First-principles data

r2SCAN run on CuSc6Se3S2 (space group C2/m) finished: mean atoms-in-molecules (AIM) charge on Cu = -2.09 e, mean atoms-in-molecules (AIM) charge on Sc = 1.60 e, mean atoms-in-molecules (AIM) charge on Se = -1.46 e, mean atoms-in-molecules (AIM) charge on S = -1.58 e
r2SCAN+rVV10 run on CeGdH2Br4 (space group P-6m2) finished: mean atoms-in-molecules (AIM) charge on Ce = 1.86 e, mean atoms-in-molecules (AIM) charge on Gd = 1.94 e, mean atoms-in-molecules (AIM) charge on H = -0.60 e, mean atoms-in-molecules (AIM) charge on Br = -0.65 e